NaTlF₄ (P3, #143) by r2SCAN+rVV10 → total magnetic moment 0.00 μB per formula unit
La₅Sn₃O (I4/mcm, #140) by DFT-r2SCAN → total magnetic moment 0.95 μB per formula unit